r²SCAN+U predicts that MnP₂O₇ (space group P6₃/m) has a volume of the conventional unit cell (20 atoms) of 244.8 Å³.
GGA-PBEsol predicts that RbSc₅Te₄Se₄ (space group Cm) has a cell volume (28 atoms) of 777.2 Å³.
HISS predicts that AlB2-type CaSi₂ has a volume of the conventional unit cell of 60.75 Å³ and a number of formula units Z of 1.
r²SCANh predicts that 211 MAX phase V₂AlC has a unit cell volume of 93.60 Å³ and a number of formula units Z of 2.
SevenNet-0 (machine-learned potential) predicts that SnHg₃S₄ (space group Amm2) has a unit cell volume (16 atoms) of 457.9 Å³ and a volume per atom of 28.62 Å³.
rVV10 predicts that SbSeI (space group C2/m) has a unit-cell volume (Z = 4) of 403.4 Å³.
BLYP predicts that AgInOS (space group R3m) has a unit cell volume (hexagonal axes, Z = 3) of 219.3 Å³.
r2SCAN meta-GGA predicts that AgCrTiS4 (space group Imma) has a unit cell volume (28 atoms) of 538.4 Å³.
r²SCAN+rVV10 predicts that Na₂ThSnSe₄ (space group P2/m) has a unit cell volume (Z = 1) of 216.2 Å³.
r2SCAN meta-GGA predicts that RbNaTlGaF₆ (space group F4̄3m) has a unit cell volume (Z = 4) of 590.8 Å³ and a volume per atom of 14.77 Å³.
r2SCAN meta-GGA gives Sc₄Pd₅Zn (space group P4/mmm) a unit cell volume (Z = 1) of 170.8 Å³.
r²SCAN+rVV10 predicts that Hg₂AgAlTe₄ (space group I4̄2m) has a cell volume (Z = 2) of 520.8 Å³ and a volume per atom of 32.55 Å³.
r²SCAN+rVV10 predicts that RbLu₂ScO₅ (space group P3m1) has a cell volume (9 atoms) of 130.0 Å³ and a volume per atom of 14.45 Å³.
r2SCAN meta-GGA predicts that PuMg₃Rh₄ (space group P4/mmm) has a unit cell volume (8 atoms) of 128.6 Å³.
r²SCAN+SOC gives PtRh₃ (space group Pmm2) a conventional cell volume of 56.75 Å³ and a number of formula units Z of 1.
r2SCAN meta-GGA predicts that CoAl₆Ge₂ (space group P6̄2m) has a cell volume (Z = 1) of 141.8 Å³.
rVV10 gives Pb₂SO (space group Pmc2₁) a unit cell volume of 200.7 Å³ and a number of atoms in the cell of 8.
GGA-PBEsol gives MgNb2O6 (space group Pbcn) a cell volume of 405.8 Å³, a number of atoms in the cell of 36 and a volume per atom of 11.27 Å³.
r2SCAN meta-GGA predicts that In₂SnTe₃ (space group Immm) has a cell volume V of 371.8 Å³, a number of atoms in the cell of 12 and a volume per atom of 30.98 Å³.
GGA-PBEsol gives Hf2TiSiO8 (space group I-4m2) a unit-cell volume of 273.9 Å³ and a number of formula units Z of 2.
HSE06 hybrid DFT predicts that Zr3P4 (space group I-43d) has a volume of the conventional unit cell of 483.1 Å³, a number of atoms in the cell of 28 and a volume per atom of 17.25 Å³.
r²SCAN+D3(BJ) predicts that AlTe (space group C2/m) has a cell volume of 755.7 Å³ and a number of formula units Z of 12.
DFT-LDA predicts that Hf2MoRu (space group P4/mmm) has a unit cell volume (Z = 1) of 66.64 Å³.
MACE-MPA-0 (machine-learned potential) gives Mg₂Cd₂S₃Se (space group Pmm2) a volume of the unit cell (8 atoms) of 205.1 Å³.